Calculated properties

According to r2SCAN, MgCd2SeTe2 [P3m1] has a cell volume V (6 atoms) of 193.7 Å³.
According to LDA, matlockite-type SrFCl [P4/nmm] has a unit cell volume (6 atoms) of 110.8 Å³.
At the HSE06 level, Sc2RePt3Si4 [P-4m2] shows a unit-cell volume (Z = 1) of 162.3 Å³.
According to MACE-MPA-0+D3(BJ) (machine-learned potential), ZnGa6SiN8 [Pm] has a unit-cell volume of 178.7 Å³, a number of formula units Z of 1 and a volume per atom of 11.17 Å³.
At the r2SCAN level, Ca4Re25 [I-43m] shows a conventional cell volume of 923.4 Å³ and a number of formula units Z of 2.
According to r2SCAN+rVV10, MgZrCoRh [P-42m] has a unit cell volume of 244.1 Å³ and a number of atoms in the cell of 16.
According to r2SCAN+rVV10, GaGeTe [P-3m1] has a cell volume V (6 atoms) of 165.8 Å³ and a volume per atom of 27.64 Å³.
According to PET-MAD-S 1.6 (machine-learned potential), HfTiCu2Si4 [P4mm] has a unit cell volume of 114.3 Å³ and a number of formula units Z of 1.
According to r2SCAN, Mg2RhAs [F-43m] has a volume of the unit cell (Z = 4) of 256.6 Å³.
According to r2SCAN+rVV10, C12H6N4O2S2 [P21/c] has a unit cell volume of 577.2 Å³ and a number of atoms in the cell of 52.
At the SevenNet-0 (machine-learned potential) level, YSi2 [P6/mmm] shows a unit cell volume (3 atoms) of 57.79 Å³ and a volume per atom of 19.26 Å³.
According to PBEsol, Zn4SeS3F4 [P1] has a unit cell volume of 242.0 Å³ and a number of formula units Z of 1.
At the r2SCAN+rVV10 level, AsPSe3 [P21/c] shows a volume of the conventional unit cell (20 atoms) of 516.2 Å³ and a volume per atom of 25.81 Å³.
At the MACE-MPA-0 (machine-learned potential) level, Co2GePd2Si5 [P4mm] (remark: doubtful: it relaxed to a cell whose proportions differ from the given one's by over 8%) shows a unit-cell volume of 133.2 Å³, a number of atoms in the cell of 10 and a volume per atom of 13.32 Å³.
According to r2SCAN, TiWO4 [C2/m] has a conventional cell volume (Z = 4) of 256.8 Å³.
According to r2SCAN, Mo5N4 [Cm] has a volume of the unit cell (36 atoms) of 384.1 Å³.
At the RPBE level, BaCdAsF [P4/nmm] shows a unit cell volume (8 atoms) of 202.5 Å³.
At the r2SCAN level, Y4SbSe3 [R-3m] shows a conventional cell volume (hexagonal axes) of 608.2 Å³ and a number of formula units Z of 3.
According to PBEsol, NbCuCo2 [P4/mmm] has a cell volume V of 47.66 Å³ and a number of atoms in the cell of 4.
According to r2SCAN+rVV10, InPd4Sb3 [Imm2] has a conventional cell volume of 321.6 Å³ and a number of atoms in the cell of 16.
According to r2SCAN+rVV10, HgSn3SbAs [P21/m] has a unit cell volume of 316.8 Å³, a number of formula units Z of 2 and a volume per atom of 26.40 Å³.
According to PBEsol, ordered TaW0.5Mo0.5 [Fm-3m] has a unit cell volume (16 atoms) of 262.4 Å³.
At the rev-vdW-DF2 level, Tl5InS4 [C2/m] shows a unit cell volume (Z = 2) of 559.8 Å³.
According to HSE06, Rb2LiRhBr6 [P-3m1] has a unit cell volume (10 atoms) of 314.2 Å³.
According to PBEsol, SmMnGe [P4/nmm] has a unit cell volume of 115.0 Å³, a number of formula units Z of 2 and a volume per atom of 19.17 Å³.
According to r2SCAN, purple plague (AuAl2) [Fm-3m] has a unit-cell volume of 216.5 Å³, a number of atoms in the cell of 12 and a volume per atom of 18.04 Å³.
At the r2SCAN+rVV10 level, AlB2N2Sb [Cm] shows a volume of the conventional unit cell of 189.9 Å³ and a number of atoms in the cell of 12.
At the GFN1-xTB (tight binding) level, AlB3P4 [Imm2] shows a unit-cell volume (Z = 2) of 300.6 Å³.
At the r2SCAN level, Ba20O19(O2) [I4/m] shows a unit cell volume of 1725 Å³ and a number of formula units Z of 2.
According to r2SCAN, ZrTeO4F2 [P1] has a unit cell volume of 114.1 Å³ and a number of atoms in the cell of 8.
At the PBEsol level, CuAlMo2Se8 [P2] shows a volume of the unit cell (Z = 1) of 235.9 Å³.
According to HSE06, CuMn15Se15I [Cm] has a volume of the unit cell (64 atoms) of 1663 Å³ and a volume per atom of 25.99 Å³.